Within DFT-r2SCAN, Pd4Si (space group Fdd2) is found to have a mean Bader charge (Pd) of -0.32 e and a mean Bader charge (Si) of 1.27 e.

SrCu2 (space group C2/m) was studied in DFT-r2SCAN, where its mean Bader charge (Sr) equals 1.29 e and its mean Bader charge (Cu) equals -0.64 e.

Within DFT-r2SCAN, SrRhPdSnSb (space group P4/nmm) is found to have a mean Bader charge (Sr) of 1.42 e, a mean Bader charge (Rh) of -0.61 e, a mean Bader charge (Pd) of -0.96 e, a mean Bader charge (Sn) of 0.17 e and a mean Bader charge (Sb) of -0.02 e.

Sc3Mg2Pt3 (space group P63/mcm) was studied in DFT-r2SCAN, where its mean Bader charge (Sc) equals 1.60 e, its mean Bader charge (Mg) equals 1.55 e and its mean Bader charge (Pt) equals -2.63 e.

Within DFT-r2SCAN, Sr3WO6 (space group P21/c) is found to have a mean Bader charge (Sr) of 1.62 e, a mean Bader charge (W) of 3.15 e and a mean Bader charge (O) of -1.33 e.

YSc2CBi (space group P4/mmm) was studied in DFT-r2SCAN, where its mean Bader charge (Y) equals 1.54 e, its mean Bader charge (Sc) equals 1.46 e, its mean Bader charge (C) equals -2.43 e and its mean Bader charge (Bi) equals -2.03 e.

Within DFT-r2SCAN, Ba4Pd3Si (space group Pmm2) is found to have a mean Bader charge (Ba) of 1.14 e, a mean Bader charge (Pd) of -1.19 e and a mean Bader charge (Si) of -0.99 e.

Within r²SCAN+U, Sr3CuNb2O9 (space group C2/m) is found to have a mean Bader charge (Sr) of 1.65 e, a mean Bader charge (Cu) of 1.29 e, a mean Bader charge (Nb) of 2.82 e and a mean Bader charge (O) of -1.32 e.